Simulation summary

Calculations on Mg on Al's site in AlVO4 in P-1 (site 2i at 0.46 0.38 0.71) with DD-RSH-CAM (remark: further charges may be stable) yield a (0/1−) charge transition level above the VBM of 2.20 eV and a (0/1−) charge transition level below the CBM of 4.41 eV.
With DFT-r2SCAN, we obtain for KHfON in Pca21 an E_above_hull of 74 meV per atom, an energy of cohesion of 5.80 eV per atom, a theoretical density of 5.49 g cm⁻³ and a ΔH_f (incl. SOC) of -2.092 eV per atom.
Calculations on the potassium calcium neptunium telluride K2CaNpTe4 in P2/m with r2SCAN+rVV10 shifted to the HSE06 gap yield a refractive index n (λ → ∞) of 2.53, an optical dielectric constant of 6.38, a refractive index at 589 nm of 2.69, a Δn (long-wavelength limit) of 0.268, a birefringence value (Δn) at λ = 589 nm of 0.424 and a threshold energy for direct absorption of 1 per micrometer of 1.58 eV.
Calculations on intermetallic CaRhZnGa2 in I-4m2 with DFT-r2SCAN yield a Ga quadrupolar coupling constant C_Q (absolute value) of 16.8 MHz and a frequency of the uppermost Ga NQR line of 8.96 MHz.
With r2SCAN+U, we obtain for MnPtSbO6 in C2/c (evaluated at temperature T = 300 K) a median mean free path of heat-carrying phonons of 44 nm, a median speed of heat-carrying phonons of 2.9 km s⁻¹ and a median heat-carrier lifetime of 15 ps.
With DFT-r2SCAN, we obtain for intermetallic Sc5Ga2Bi in I4/mcm a total spin magnetic moment with spin-orbit coupling of 1.99 μB per formula unit.
With r2SCAN+rVV10, we obtain for Pm-3m Sc3InN(110) on an I4/mcm CuAl2(211) substrate a separation work of 2.22 J m-2, a shortest interatomic distance across the interface of 2.67 Å and a Φ(Sc3InN) − Φ(CuAl2) of -1.33 eV.
Calculations on Ba4As2S in I-42d with r2SCAN+rVV10 and r2SCAN yield a largest thickness-shear coupling k² of 0.6 %, a largest thin-film piezoelectric coefficient e_31,f of 0.29 C/m² and a maximum energy harvesting figure of merit of 0.39 GPa.
With DFT-r2SCAN, we obtain for intermetallic ZrRuPdIn in F-43m an occupation n_5s per In atom of 1.1, an In 5s-band center vs. E_F (occupied states) of -6.69 eV, an occupation n_5p per In atom of 2.3 and an In 5p-band center vs. E_F (occupied states) of -3.41 eV.
Calculations on BaLaMgNbO6 in F-43m with DFT-r2SCAN (remark: signs depend on the cell's orientation) yield a SHG coefficient d14 of 5.94 pm/V.
Calculations on the chromium tantalum oxide CrTa2O6 in P-1 with r2SCAN+U yield an E_above_hull of 22 meV per atom, a theoretical density of 8.12 g cm⁻³ and a ΔH_f (incl. SOC) of -2.910 eV per atom.
Calculations on the rubidium gold germanide RbAu3Ge in R3m with DFT-r2SCAN yield an atomic volume of 24.7 A^3/atom.
Calculations on the scandium nickel silicide ScNi5Si2 in Immm with DFT-r2SCAN yield a reflectance (λ = 450 nm) of 49 %, a reflectance (λ = 550 nm) of 57 %, a reflectance (λ = 633 nm) of 63 % and a reflectance (λ = 650 nm) of 63 %.
Calculations on CsGa3(SeO3)2F6 in P6_3mc (evaluated at temperature T = 300 K) with DFT-r2SCAN yield a median heat-carrier speed in the least thermally conductive direction of 1.3 km s⁻¹ and a τ_median of heat carriers along the axis of smallest κ of 21 ps.
Calculations on the (110) surface of Fr2ScAgCl6 in Fm-3m (11.0 Å film) with HISS+SOC yield a calculated VBM–CBM gap of 5.25 eV.
Calculations on ordered In0.75Al0.25As in P-43m with r2SCAN and r2SCAN+rVV10 (remark: signs depend on the cell's orientation) yield a Pockels coefficient r41 of -2.38 pm/V.
Calculations on the niobium germanide Nb5Ge3 in I4/mcm with DFT-r2SCAN yield a √⟨u²⟩ per Cartesian component for Nb at 298 K of 0.061 Å and a √⟨u²⟩ per Cartesian component for Ge at 298 K of 0.066 Å.
Calculations on R-3m NaInSe2(10-14) on top of P31c Si3N4(10-10) with r2SCAN+rVV10 with HSE06 band edges yield an E_v(NaInSe2) - E_v(Si3N4) of 0.430 eV and an E_c(NaInSe2) - E_c(Si3N4) of -3.93 eV.
With DFT-r2SCAN, we obtain for intermetallic Ni2Cu3Zn3 in P-62m a reflectance (λ = 450 nm) of 59 %, a reflectance (λ = 550 nm) of 53 %, a reflectance (λ = 633 nm) of 56 % and a reflectance (λ = 650 nm) of 60 %.
Calculations on Ga3Se2S in P3m1 with mBEEF yield a calculated VBM–CBM gap of 1.62 eV.
Calculations on the sodium lithium vanadium chloride Na2LiVCl6 in R3 with r2SCAN+U yield a conduction-band effective mass of 8.20 m0.
Calculations on Li at the Mg position (Li_{Mg}) in barium magnesium fluoride Ba2Mg3F10 in C2/m (4i, frac. coords. 0.32 0 0.98, growth conditions minimizing the defect's E_form) with r2SCAN with HSE06 band edges (remark: further charges may be stable) yield a defect formation energy at mid-gap of -1.56 eV.
With DFT-r2SCAN, we obtain for the calcium cobalt phosphide Ca3Co4P4 in I-43m a volume-normalised absorption cross-section of a small spherical particle in water over 400–700 nm of 19 μm²/μm³ and a volume-normalised absorption cross-section of a small spherical particle in water over 700–1350 nm of 4.6 μm²/μm³.
With r2SCAN+rVV10, we obtain for R-3m Bi4Se3(0001) on a P-6m2 TaN(10-11) substrate a separation work of 3.02 J m-2, a shortest interatomic distance across the interface of 2.57 Å and a Φ(Bi4Se3) − Φ(TaN) of 1.08 eV.